Computed values

We ran r²SCAN on NdNi4B in Imma, No. 74 (remark: 4f moments left out) and found that its total spin moment is 0.00 μB per formula unit.
We ran PBE+U on GdRhAg in Pnma, No. 62 (remark: another spin order may be lower) and found that its M_tot is 7.1 μB per formula unit.
We ran r²SCAN on Cs2PuBr5Cl in Cm, No. 8 (remark: other calculations of this phase find no net moment) and found that its magnetic moment is 4.00 μB per formula unit.
When K2AgAs in Cmcm, No. 63 is calculated with r²SCAN, the total magnetic moment is 0.00 μB per formula unit.